Computed values

formula; symmetry; functional; result
Mg2NbPd3; P4/mmm; N12; "cell volume 93.82 Å³; number of formula units Z 1; volume per atom 15.64 Å³"
K2PdF3Cl; Amm2; WC; "unit cell volume 275.5 Å³; number of formula units Z 2; volume per atom 19.68 Å³"